Calculated properties

SrMn6O12 (space group C2/m) was studied in r2SCAN+U shifted to the HSE06 gap, where its refractive index n at 54° from [100] (λ = 589 nm) equals 2.58, its RI at 589 nm (along b) equals 3.32 and its refractive index at 589 nm at 13° to the c axis equals 3.36.

Li2Ba2SbP (space group P-6m2) was studied in r2SCAN+rVV10 shifted to the HSE06 gap, where its RI at 589 nm (polarization ⊥ c) equals 3.89 and its refractive index at 589 nm for light polarized along c equals 3.61.

Within r2SCAN shifted to the HSE06 gap, K2ZrWN4 (space group I-4) is found to have a RI at 589 nm (polarization ⊥ c) of 2.39 and a refractive index at 589 nm for light polarized along c of 2.40.

Within r2SCAN shifted to the HSE06 gap, LaCrPuO6 (space group P-31c) is found to have a RI at 589 nm (polarization ⊥ c) of 3.41 and a refractive index at 589 nm for light polarized along c of 2.34.

Within r2SCAN shifted to the HSE06 gap, RaLa2PtO5 (space group P4/mbm) is found to have a RI at 589 nm (polarization ⊥ c) of 2.28 and a refractive index at 589 nm for light polarized along c of 2.32.

Within r2SCAN shifted to the HSE06 gap, RbTlPuF6 (space group P-31c) is found to have a RI at 589 nm (polarization ⊥ c) of 1.56 and a refractive index at 589 nm for light polarized along c of 1.54.

Within r2SCAN+rVV10 shifted to the HSE06 gap, Ru2OBr8 (space group C2/m) is found to have a refractive index at 589 nm for light polarized almost perpendicular to the bc plane of 1.34, a RI at 589 nm (along b) of 2.85 and a refractive index at 589 nm at 3° to the c axis of 2.98.

Within r2SCAN+rVV10 shifted to the HSE06 gap, zinc dicyanamide (space group Pnma) is found to have a refractive index na at 589 nm of 1.90, a RI at 589 nm (along b) of 1.87 and a refractive index at 589 nm for light polarized along c of 1.53. In the lab, Zn(N(CN)2)2 (phase not stated) shows a refractive index of 1.702 (single crystal, at 589 nm, greatest principal value) and a refractive index of 1.445 (single crystal, at 589 nm, least principal value).